DFT results

[r2SCAN] Ni9InSn2 in P4/mmm: volume of the unit cell (Z = 1) = 151.0 Å³
[SevenNet-0 (machine-learned potential)] CrAl2Ga2 in Fmmm: conventional cell volume (20 atoms) = 357.7 Å³
[MACE-MPA-0 (machine-learned potential)] AlMo3 in R-3m: unit cell volume (hexagonal axes, Z = 3) = 185.2 Å³
[r2SCAN+rVV10] SrCdSnS4 in I-4: unit cell volume = 359.8 Å³, number of atoms in the cell = 14
[r2SCAN] PaSc2Fe in Pnma: unit cell volume = 345.6 Å³, number of atoms in the cell = 16
[PET-MAD-S 1.6+D3(BJ) (machine-learned potential)] In4AlP3Sb2 in R3m: volume of the unit cell (hexagonal axes) = 830.8 Å³, number of formula units Z = 3, volume per atom = 27.69 Å³
[r2SCAN] Lu2Pd4TlBi in P4/mmm: unit cell volume = 154.9 Å³, number of atoms in the cell = 8
[PET-OMat-S+D3(BJ) (machine-learned potential)] Sn7GeAs8Se8 in P2: unit cell volume = 669.9 Å³, number of formula units Z = 1
[PBE] NaLiTa2O6 in R3: volume of the conventional unit cell (hexagonal axes) = 350.6 Å³, number of formula units Z = 3
[r2SCAN] Mg3TaO2N2 in R-3m: unit cell volume (hexagonal axes) = 236.2 Å³, number of atoms in the cell = 24
[OFR2] cubic Laves phase ytterbium dialuminide: unit cell volume (Z = 8) = 469.4 Å³, volume per atom = 19.56 Å³
[r2SCAN] DyPt2Ge2 in P4/nmm: cell volume V (10 atoms) = 183.5 Å³
[LAK] CsRbHgTe in P-43m: volume of the unit cell (16 atoms) = 709.4 Å³
[r2SCAN] Ni2Si in Pmmn: unit cell volume (Z = 2) = 64.60 Å³
[r2SCAN] CrNiPt in Imm2: unit-cell volume = 77.94 Å³, number of formula units Z = 2
[r2SCAN] ordered Sc0.5Al0.5N in P4/mmm: volume of the unit cell = 40.21 Å³, number of atoms in the cell = 4